[DFT-r2SCAN] Li4BaAs2 (R-3m): cell volume V (hexagonal axes, Z = 3) = 434.1 Å³
[MACE-MPA-0 (machine-learned potential)] Si4GeC2Sn (#8): unit cell volume = 276.5 Å³, number of formula units Z = 2, volume per atom = 17.28 Å³
[DFT-HSE06] Pb3P4 (#215): unit-cell volume = 189.7 Å³, number of atoms in the cell = 7
[DFT-r2SCAN] HfZrBi (I4mm): unit-cell volume = 139.2 Å³, number of formula units Z = 2
[DFT-r2SCAN] Li2CuF6 (#58): unit cell volume (18 atoms) = 191.9 Å³, volume per atom = 10.66 Å³
[DFT-r2SCAN] MgGaAl4 (Cmmm): cell volume = 202.6 Å³, number of formula units Z = 2
[MS2] SrRhAl4Si2 (P4/mmm): volume of the conventional unit cell = 145.5 Å³, number of formula units Z = 1
[vdW-DF3-opt1] FeAlGe (P42/mmc): volume of the conventional unit cell (6 atoms) = 86.50 Å³, volume per atom = 14.42 Å³
[PET-OMat-S (machine-learned potential)] K2LiFeH6 (#123): unit cell volume (Z = 1) = 119.3 Å³
[DFT-r2SCAN] half-Heusler YPtBi: conventional cell volume (Z = 4) = 301.3 Å³
[r2SCAN+rVV10] Ca3Mg2Cu2Sb4 (#164): volume of the unit cell = 276.2 Å³, number of formula units Z = 1
[r2SCAN+U] Na6PuO6 (#148): volume of the unit cell (hexagonal axes) = 538.2 Å³, number of formula units Z = 3
[DFT-PBEsol] Ag5PdAl9 (#146): unit cell volume (hexagonal axes) = 770.0 Å³, number of formula units Z = 3
[DFT-PBEsol] LuTiGa (#129): unit cell volume (6 atoms) = 119.0 Å³
[DFT-r2SCAN] Sr4RhPd (#15): unit cell volume (Z = 4) = 796.1 Å³
[PET-MAD-S 1.6 (machine-learned potential)] BaAg2InSn (#44): volume of the conventional unit cell = 270.8 Å³, number of formula units Z = 2
[DFT-PBE] CoAgB2 (#38): conventional cell volume = 82.60 Å³, number of formula units Z = 2
[DFT-PBEsol] ordered Sn0.1Si0.4Ge0.5 (#119): unit cell volume = 450.8 Å³, number of atoms in the cell = 20
[PET-MAD-S 1.6 (machine-learned potential)] Ni2GaAl (#225): unit cell volume = 188.8 Å³, number of formula units Z = 4
[PBE+U] Li2FeO2F (#164): cell volume V = 109.7 Å³, number of formula units Z = 2
[DFT-PBEsol] CuGaO2 (#63): unit cell volume = 175.1 Å³, number of formula units Z = 4, volume per atom = 10.94 Å³
[r2SCAN+D4] FeAl2O4 (#227): unit cell volume (56 atoms) = 534.2 Å³
[DFT-PBEsol] VN (#109): cell volume = 66.64 Å³, number of atoms in the cell = 8
[DFT-PBEsol] Ga4Al3P6As (#160): unit cell volume (hexagonal axes, Z = 3) = 864.7 Å³
[r2SCAN+SOC] LuAgSn (P63mc): unit cell volume (Z = 2) = 136.4 Å³
[rigid-ion Morse (force field)] β-tridymite SiO2 (#194): conventional cell volume = 204.1 Å³, number of formula units Z = 4, volume per atom = 17.01 Å³
[DFT-PBEsol] CrP2 (#194): unit cell volume = 84.15 Å³, number of atoms in the cell = 6
[DFT-PBEsol] HoRu2Ge2 (I4/mmm): unit cell volume (10 atoms) = 173.9 Å³
[PET-OMat-S (machine-learned potential)] TiWRu3Ni3 (#25): volume of the unit cell (8 atoms) = 104.8 Å³, volume per atom = 13.10 Å³
[r2SCAN+D3(BJ)-ATM] BaVBiO6 (#149): unit cell volume = 139.6 Å³, number of atoms in the cell = 9
[DFT-r2SCAN] Y3PdAu (#146): volume of the conventional unit cell (hexagonal axes) = 1136 Å³, number of atoms in the cell = 45
[DFT-PBEsol] Cr2Co2Ni3Pt (Fmmm) (remark: doubtful): cell volume V (32 atoms) = 361.8 Å³